First-principles data

Formula, Symmetry, Functional, Result
hcp Lu, -, DFT-PBEsol, conventional cell volume 54.87 Å³; number of atoms in the cell 2
Ni₂MgSi₂, P3̄m1, hybrid DFT (HSE06), conventional cell volume 65.85 Å³; number of atoms in the cell 5
AgTeCl₆, Fm3̄m, DFT-PBEsol, conventional cell volume 1012 Å³; number of atoms in the cell 32
SnAlPt, F4̄3m, hybrid DFT (HSE06), conventional cell volume (12 atoms) 233.5 Å³
Hf2N2Se, P63/mmc, DFT (r2SCAN), conventional cell volume (Z = 2) 148.1 Å³
BaS, P6₃/mmc, DFT (r2SCAN), conventional cell volume 130.3 Å³; number of formula units Z 2; volume per atom 32.58 Å³
Ni₃La₇, P6₃mc, DFT-PBE, conventional cell volume 573.4 Å³; number of atoms in the cell 20; volume per atom 28.67 Å³
Co2P2S3Se3, R3, rev-vdW-DF2, conventional cell volume (hexagonal axes) 565.2 Å³; number of formula units Z 3
V₄Lu₃PbO₁₆, I4̄2d, DFT (r2SCAN), conventional cell volume 1253 Å³; number of formula units Z 4; volume per atom 13.05 Å³
Ni₃S, C2/m, PET-OMAD-S (machine-learned potential), conventional cell volume 182.6 Å³; number of formula units Z 4
SiSn, P63/mmc, DFT-PBEsol, conventional cell volume 214.4 Å³; number of atoms in the cell 8
Pb₂Rh, I4/mcm, DFT (r2SCAN), conventional cell volume (12 atoms) 266.0 Å³
ZnPSe₃, R3̄, r2SCAN+D3(BJ), "conventional cell volume (hexagonal axes, 30 atoms) 679.6 Å³; volume per atom 22.65 Å³"
IrRhSe₃, R32, r2SCAN+rVV10, "conventional cell volume (hexagonal axes, 30 atoms) 565.5 Å³; volume per atom 18.85 Å³"
LuGa7(BF4)8, I-42m, DFT (r2SCAN), conventional cell volume 1683 Å³; number of formula units Z 2
HfO₂, P4₂/nmc, PET-OMAD-S (machine-learned potential), conventional cell volume (6 atoms) 65.19 Å³
Ca₂BN₂H, Pnma, DFT (r2SCAN), conventional cell volume (24 atoms) 333.1 Å³
CaH₂P₂O₇, C2/c, DFT (r2SCAN), conventional cell volume 573.6 Å³; number of atoms in the cell 48; volume per atom 11.95 Å³
Re₂W₂Se₇Te, P3m1, PBE+D3(BJ), conventional cell volume 242.4 Å³; number of formula units Z 1; volume per atom 20.20 Å³
C₄H₅BrN₂O, P1̄, rVV10, conventional cell volume (26 atoms) 280.5 Å³
V₂Se₅, Pmmn, HSE06+D3(BJ), conventional cell volume (14 atoms) 373.8 Å³
CaYZn17, R3m, DFT (r2SCAN), "conventional cell volume (hexagonal axes, Z = 3) 889.8 Å³"
RuPdZnGa, F-43m, MACE-MPA-0 (machine-learned potential), conventional cell volume (Z = 4) 225.2 Å³; volume per atom 14.08 Å³
Mn₃VC, P4/mmm, DFT (r2SCAN), conventional cell volume 61.75 Å³; number of formula units Z 1
ordered GaAs₀.₇₅Sb₀.₂₅, Pm, DFT-PBEsol, conventional cell volume (8 atoms) 192.7 Å³
In₂Lu₆N, Fm3̄m, PET-OMat-S (machine-learned potential), conventional cell volume (36 atoms) 847.2 Å³; volume per atom 23.53 Å³
Pd₄VTi, C2/m, DFT-PBEsol, conventional cell volume 171.3 Å³; number of formula units Z 2
AlB₇P₈, Pmm2, rev-vdW-DF2, conventional cell volume 269.7 Å³; number of atoms in the cell 16
PI₄Cl₃, P2₁/m, r2SCAN+D4, conventional cell volume 707.2 Å³; number of formula units Z 2; volume per atom 44.20 Å³
SrCuSi2O6, P-1, r2SCAN+rVV10, conventional cell volume (Z = 2) 266.4 Å³
InAu₂La, Pmmn, DFT (r2SCAN), conventional cell volume 188.3 Å³; number of formula units Z 2; volume per atom 23.54 Å³
Pd₃Ni₃Sc₂, Pmmm, DFT (r2SCAN), conventional cell volume (Z = 1) 112.9 Å³; volume per atom 14.11 Å³